* tetragonal Na10O3Br4 [I4/mmm]: r2SCAN shifted to the HSE06 gap zero-frequency electronic refractive index 1.67, ε_inf 2.80, index of refraction n for 589 nm light 1.71, double refraction at long wavelengths 0.000, birefringence at 589 nm 0.000, Abbe number 22
* vacancy-ordered double perovskite Cs2PtCl6: r2SCAN+rVV10 shifted to the HSE06 gap zero-frequency electronic refractive index 1.89, ε_inf 3.58, index of refraction n for 589 nm light 1.95, Abbe number 19, E_onset (direct absorption, α = 1/μm) 3.73 eV, computed onset energy in excess of the band gap Eg 0.42 eV [experiment: refractive index 1.757 (cubic I1_1, at 589 nm)]
* monoclinic Na3LiSn2O6 [C2/m]: r2SCAN shifted to the HSE06 gap zero-frequency electronic refractive index 1.77, ε_inf 3.13, index of refraction n for 589 nm light 1.80, double refraction at long wavelengths 0.053, birefringence at 589 nm 0.057, Abbe number 39
* Cd2ZnTeO6 [R3]: r2SCAN shifted to the HSE06 gap zero-frequency electronic refractive index 2.03, ε_inf 4.11, index of refraction n for 589 nm light 2.08, double refraction at long wavelengths 0.036, birefringence at 589 nm 0.036, E_onset (direct absorption, α = 1/μm) 3.48 eV